- NdIrSi3 [I4mm]: PBE (remark: 4f moments left out) magnetic moment 0.00 μB/formula unit
- Li₂Ni₃RuO₈ [R-3]: r²SCAN+U total magnetic moment 4.00 μB/formula unit
- MgCoF4 [Cmmm]: PBE (remark: another spin order may be lower) magnetic moment 3.0 μB per formula unit
- Ni3V2O8 [P4332]: HSE06 (remark: the magnetic order is undecided) magnetic moment 1.00 μB/formula unit
- Ni₆Co₅Al [Immm]: r2SCAN (remark: another spin order may be lower) magnetic moment 12.56 μB per formula unit
- Cr₂V₃Se₆ [P312]: r2SCAN (remark: the magnetic order is undecided) magnetic moment 2.95 μB/formula unit
- HfSi2PoO8 [I-4]: r2SCAN net magnetic moment 0.00 μB/formula unit
- TaSiN3 [Pmn21]: r2SCAN net magnetic moment per f.u. 0.00 Bohr magnetons